Computed values

Compound, Symmetry, Method, Heat of formation [eV/atom]
BaNiCo3O8, "R-3m, rhombohedral", DFT (r2SCAN), -1.55